Simulation summary

Compound  Symmetry  System  Method  Result
CdSrBaAs₂  Cmc2₁, no. 36  biaxial ε_∥ = -3%, (001) plane  r2SCAN meta-GGA  lowest zone-center optical phonon frequency (negative if imaginary) 62.09 cm⁻¹
CdCu₂GeSeTe₃  Cm, no. 8  +1.5% (001) biaxial strain, out-of-plane dimension fixed  MACE-MPA-0 (machine-learned potential)  lowest zone-center optical phonon frequency (negative if imaginary) 47.53 cm⁻¹
La₂MgY  Fm-3m, no. 225  -  MACE-MPA-0 (machine-learned potential)  lowest zone-center optical phonon frequency (negative if imaginary) 75.62 cm⁻¹
cubic Laves phase Ni₂Y  -  -  r2SCAN meta-GGA  lowest zone-center optical phonon frequency (negative if imaginary) 128.9 cm⁻¹
ordered In₀.₂₅Al₀.₇₅P₀.₇₅Sb₀.₂₅  P3m1, no. 156  lattice parameters set to InGa₃P₃Sb values  r2SCAN meta-GGA  lowest zone-center optical phonon frequency (negative if imaginary) 50.46 cm⁻¹
ordered Cs₀.₇₅Rb₀.₂₅AsH  P1, no. 1  under 2 GPa pressure  MACE-MPA-0+D3(BJ) (machine-learned potential)  lowest zone-center optical phonon frequency (negative if imaginary) 42.79 cm⁻¹
L12 Pd₃Fe  Pm-3m, no. 221  under 10 GPa pressure  HSE06 hybrid DFT  lowest zone-center optical phonon frequency (negative if imaginary) 149.2 cm⁻¹
SnTaHf₂  Cmcm, no. 63  -  MACE-MPA-0 (machine-learned potential)  lowest zone-center optical phonon frequency (negative if imaginary) 59.05 cm⁻¹
AuKRbAs  Ama2, no. 40  under 3 GPa pressure  r2SCAN meta-GGA  lowest zone-center optical phonon frequency (negative if imaginary) 47.89 cm⁻¹
ordered ScSe₀.₅S₀.₅  R-3m, no. 166  -  SOGGA  lowest zone-center optical phonon frequency (negative if imaginary) 175.0 cm⁻¹
SnHf₃O₈  I-42m, no. 121  +3.6% (001) biaxial strain, out-of-plane dimension fixed  r2SCAN meta-GGA  lowest zone-center optical phonon frequency (negative if imaginary) 29.39 cm⁻¹; average high-frequency dielectric constant 4.755; directionally averaged long-wavelength refractive index 2.180; birefringence (n_e − n_o) -0.141
HgYCsBr₆  P312, no. 149  -  r2SCAN+D3(BJ)  lowest zone-center optical phonon frequency (negative if imaginary) 24.45 cm⁻¹; average high-frequency dielectric constant 3.103; directionally averaged long-wavelength refractive index 1.762; birefringence (n_e − n_o) -0.157
ordered CsK₀.₅Rb₀.₅PtC₂  Cm, no. 8  -  r2SCAN meta-GGA  lowest zone-center optical phonon frequency (negative if imaginary) 32.60 cm⁻¹
ordered Hg₀.₅Zn₀.₅Se₀.₅Te₀.₅  Cc, no. 9  -  DFT (PBEsol)  lowest zone-center optical phonon frequency (negative if imaginary) 28.83 cm⁻¹
ZnPdCaGe  R3m, no. 160  -  DFT (PBEsol)  lowest zone-center optical phonon frequency (negative if imaginary) 69.62 cm⁻¹; phonon resistivity ρ_ph perpendicular to c at room temperature 32.36 μΩ-cm; ρ_ph(300 K) along c 57.93 μΩ-cm; dimensionless electron–phonon coupling λ_el-ph 0.756; 300 K electron mean free path 4.033 nm
PtZn₂SrGe  I4mm, no. 107  -  PET-OMat-S (machine-learned potential)  lowest zone-center optical phonon frequency (negative if imaginary) 73.19 cm⁻¹